Crystal, Symmetry, Method, Remark, Result
Nb3VB4, Pm, PBE, -, cell volume (8 atoms) 87.45 Å³
HfGeO4 (hafnium germanate), P-4m2, PBEsol, -, unit cell volume 62.29 Å³; number of formula units Z 1; volume per atom 10.38 Å³
CsAcTeSe, R3m, PET-MAD-S 1.6 (machine-learned potential), -, "unit-cell volume (hexagonal axes, Z = 3) 501.1 Å³"
Si4GeC3, P-43m, SevenNet-l3i5 (machine-learned potential), -, unit-cell volume 103.0 Å³; number of atoms in the cell 8
GaAlSb2, Cm, PBE, -, cell volume 191.1 Å³; number of formula units Z 2
rock-salt yttrium nitride, -, r2SCAN+rVV10, -, unit-cell volume 116.7 Å³; number of atoms in the cell 8; volume per atom 14.59 Å³
ScGaSe2O6F2, Pm, r2SCAN, -, cell volume V (12 atoms) 161.7 Å³
LaAg2AlS4, I222, r2SCAN, -, cell volume (16 atoms) 345.9 Å³; volume per atom 21.62 Å³
Zr3Ni2CuAl3, P-62m, r2SCAN, -, unit cell volume (Z = 1) 144.7 Å³
τ-boride Ti2Co21B6, -, SevenNet-0 (machine-learned potential), -, unit cell volume (Z = 4) 1146 Å³
hcp aluminum, -, HISS, -, unit cell volume (2 atoms) 32.39 Å³
W7Co, C2/m, r2SCAN, not the ground state, volume of the unit cell 247.2 Å³; number of formula units Z 2